formula  space group  theory  result
RbLaTe4  P4/nbm, tetragonal  r2SCAN+rVV10  unit cell volume 446.6 Å³; number of atoms in the cell 12
RuCu2Al  F-43m, cubic  SevenNet-0 (machine-learned potential)  unit cell volume 205.4 Å³; number of formula units Z 4
Ca2BCN  Cm, monoclinic  r2SCAN+rVV10  unit cell volume 142.4 Å³; number of formula units Z 2
Pb2HgSe3  Immm, orthorhombic  vdW-DF-C09  unit cell volume (Z = 2) 326.6 Å³
Sr2SmCu2GaO7  Ima2, orthorhombic  DFT (r2SCAN)  unit cell volume (Z = 4) 682.8 Å³
CaBiS2F  P4/nmm, tetragonal  PET-OMat-S+D3(BJ) (machine-learned potential)  unit cell volume (Z = 2) 211.8 Å³
Ba3Al3Si2GeH3  R3, rhombohedral  DFT (PBE)  unit cell volume (hexagonal axes) 770.3 Å³; number of formula units Z 3
SrCu2SiTe4  I222, orthorhombic  SOGGA  unit cell volume (16 atoms) 429.8 Å³; volume per atom 26.87 Å³
cubic Rb2HfI6  -  DFT (PBE)  unit cell volume 1653 Å³; number of atoms in the cell 36
Ca2Ag3In2  C2/m, monoclinic  DFT (r2SCAN)  unit cell volume (14 atoms) 337.9 Å³
K2NiF4-type Rb2MgF4  I4/mmm  PBE+D3(BJ)  unit cell volume 231.2 Å³; number of formula units Z 2
V6O13  C2/m  DFT (r2SCAN)  unit cell volume 431.7 Å³; number of atoms in the cell 38